Calculated properties

## Mg3CoBr8 (R-3m, rhombohedral)
r2SCAN+U+rVV10 results
hole mass (in the ab plane): 1.8 m_e
hole mass (along c): 2.1 m_e

## LiIrTe2 (P-3m1), +2.25% shear strain between [11-20] and [1-100]
DFT (LDA) results
remark: without LO-TO splitting
top optical phonon: 338 cm⁻¹

## RbNaO (F-43m, cubic)
vdW-DF-cx results
volume: 20 Å³ per atom

## CuMgNiF6 (P42nm, tetragonal)
r2SCAN+U results
nearest neighbours (Cu–F): 1.93 Å
nearest neighbours (Mg–F): 1.94 Å
nearest neighbours (Ni–F): 1.96 Å

## SrLiAs (P-6m2, hexagonal)
DFT-r2SCAN results
lowest optical phonon at the zone centre (negative if imaginary): 97.58 cm⁻¹

## TlHgCl3 (Pnma, orthorhombic)
r2SCAN+rVV10 results
hole mass (along b): 0.99 m_e
hole mass (along a): 2.5 m_e
hole mass (along c): 5.4 m_e

## Ba3Ga3TaSi2O14 (P321), electrons
HSE06 with spin–orbit coupling results
Seebeck coefficient at 600 K (doping 1e+18 per cm³): -549 μV/K
Seebeck coefficient at 600 K (doping 1e+19 per cm³): -353 μV/K
Seebeck coefficient at 600 K (doping 1e+20 per cm³): -176 μV/K
Seebeck coefficient at 600 K (doping 1e+21 per cm³): -62 μV/K

## ScHf2TiP4 (P2/m, monoclinic)
DFT-r2SCAN results
elastic constant (C11): 227 GPa
elastic constant (C12): 54.9 GPa
elastic constant (C13): 81.8 GPa
elastic constant (C22): 231 GPa
elastic constant (C23): 81.2 GPa
elastic constant (C33): 210 GPa

## Cu2MgI4 (P-3m1, trigonal)
r2SCAN+rVV10 results
shear modulus: 11 GPa
Young's modulus: 29 GPa

## MnGeO (Imm2)
DFT-r2SCAN results
states at the Fermi level: 0.23 per eV per atom

## Li4CuNi3(PO4)4 (Pm, monoclinic)
r2SCAN+U results
energy of formation: -2.2 eV per atom

## Y3PtIn3Ge2 (P-62m)
DFT-r2SCAN results
remark: metallic, and in good metals electrons carry most of the heat
bulk over shear modulus: 2.27
longitudinal sound speed: 4.11 km/s
transverse sound speed: 2.16 km/s
mean sound speed: 2.42 km/s
Debye temperature: 256 K
minimum lattice thermal conductivity: 0.59 W/(m K)

## cubic perovskite RbTaO3, ion: Cu, by: interstitial, directions: 1
a search for hops corrected in HSE06 (with a learned potential, which alone relaxed some or all structures) results
migration barrier for interstitial Cu along the easiest path, by HSE06: 1.097 eV

## Ni2Ir (I4/mmm, tetragonal)
DFT-r2SCAN results
energy of formation: 0.1 eV per atom

## Sr2AuSn3 (Fmmm, orthorhombic)
DFT-r2SCAN results
permittivity at 633 nm (ε1): 3.8
permittivity at 633 nm (ε2): 25

## Ba8P3NCl4 (R-3m, rhombohedral)
r2SCAN+rVV10 results
volume: 33 Å³ per atom